Simulation summary

Compound	Space group	Functional	Result
Ge6 Ir1 Pt1 S2	P-1, triclinic	DFT (r2SCAN)	volume of the conventional unit cell (Z = 1) 192.8 Å³
FeCo<sub>9</sub> intermetallic	P-6m2, hexagonal	SevenNet-0 (machine-learned potential)	volume of the conventional unit cell (Z = 1) 108.5 Å³
La<sub>6</sub>AgIn intermetallic	P-6m2, hexagonal	MACE-MPA-0 (machine-learned potential)	volume of the conventional unit cell (8 atoms) 254.1 Å³
AlNbO4	P-4m2	revPBE	volume of the conventional unit cell (6 atoms) 61.46 Å³
HfZr<sub>2</sub>NbO<sub>8</sub> (hafnium zirconium niobium oxide)	Cm, monoclinic	DFT (r2SCAN)	volume of the conventional unit cell 334.8 Å³; number of formula units Z 2
Zn<sub>2</sub>RhO<sub>4</sub> (zinc rhodium oxide)	P4<sub>1</sub>22, tetragonal	DFT (r2SCAN)	volume of the conventional unit cell 304.9 Å³; number of atoms in the cell 28; volume per atom 10.89 Å³
MgCdZn4Te6	P3m1	SevenNet-0 (machine-learned potential)	volume of the conventional unit cell 377.0 Å³; number of formula units Z 1; volume per atom 31.41 Å³
cadmium dihydroxide	P-3m1, trigonal	r²SCAN+D4	volume of the conventional unit cell (5 atoms) 48.95 Å³